First-principles data

crystal & symmetry & theory & result & expt. \\
\hline
HfCoP & Pnma & DFT-r2SCAN & energy above the convex hull 0.0 meV per atom; cohesive energy (E$_{coh}$) 5.92 eV atom⁻¹; N(E$_F$) 0.10 per eV per atom; bare electronic specific heat coefficient γ 0.75 mJ/(mol K²); mass density 11.1 g/cm^3; energy of formation including the spin-orbit interaction -1.098 eV atom⁻¹ & - \\
In$_2$O$_3$ & Pbca & DFT-r2SCAN & phonon entropy at 50 K 6.5 J/(mol K); phonon entropy at 100 K 25.5 J/(mol K); phonon entropy at 200 K 67.5 J/(mol K); phonon entropy at 298 K 103.5 J/(mol K); phonon entropy at 600 K 180.5 J/(mol K); phonon entropy at 1000 K 242.0 J/(mol K) & In2O3 (cubic, Ia-3): standard entropy = 104.2 J/(mol K) (298.15 K) \\
Pd$_3$Ni$_5$ & Cmmm & PBEsol+DMFT & Sommerfeld coefficient γ 170.88 mJ/(mol K²) & - \\
RhPtCuAl & F-43m & DFT-r2SCAN & energy above the convex hull 0.0 meV per atom; cohesive energy (E$_{coh}$) 5.35 eV atom⁻¹; N(E$_F$) 0.35 per eV per atom; bare electronic specific heat coefficient γ 3.36 mJ/(mol K²); mass density 12.13 g/cm^3; energy of formation including the spin-orbit interaction -0.686 eV atom⁻¹ & - \\
Zr$_4$MnGa$_3$ & Pmm2 & DFT-r2SCAN & energy above the convex hull 57 meV per atom; cohesive energy (E$_{coh}$) 4.84 eV atom⁻¹; N(E$_F$) 0.60 per eV per atom; bare electronic specific heat coefficient γ 11.20 mJ/(mol K²); mass density 6.80 g/cm^3 & - \\
beta-V$_3$S & - & DFT-r2SCAN & phonon entropy at 50 K 3.2 J/(mol K); phonon entropy at 100 K 18.4 J/(mol K); phonon entropy at 200 K 58.4 J/(mol K); phonon entropy at 298 K 90.8 J/(mol K); phonon entropy at 600 K 155.2 J/(mol K); phonon entropy at 1000 K 205.2 J/(mol K) & - \\
SrCa$_2$Ge$_4$ & Immm & DFT-r2SCAN & energy above the convex hull 33 meV per atom; cohesive energy (E$_{coh}$) 3.71 eV atom⁻¹; N(E$_F$) 0.37 per eV per atom; bare electronic specific heat coefficient γ 6.09 mJ/(mol K²); mass density 4.36 g/cm^3 & - \\
Pd3Cd & I4/mmm & DFT-r2SCAN & energy above the convex hull 0.0 meV per atom; cohesive energy (E$_{coh}$) 3.64 eV atom⁻¹; N(E$_F$) 0.54 per eV per atom; bare electronic specific heat coefficient γ 5.12 mJ/(mol K²); mass density 11.29 g/cm^3 & - \\